First-principles data

At the DFT (r2SCAN) level, B2LuNi2 (space group #15) shows a CIELAB lightness L* of 77, a CIELAB a* (+ red, − green) of -1, a CIE 1976 b* coordinate of 6 and a C*_ab of 6.
According to DFT (r2SCAN), Au2Co2Zr7 (space group #44) has a principal component of the electric field gradient at the cobalt site of 6.05 ×10²¹ V/m², a Co quadrupolar asymmetry parameter η_Q of 0.21, a magnitude of e²qQ/h at the Co site of 61.5 MHz and a highest-frequency Co NQR line of 13.1 MHz.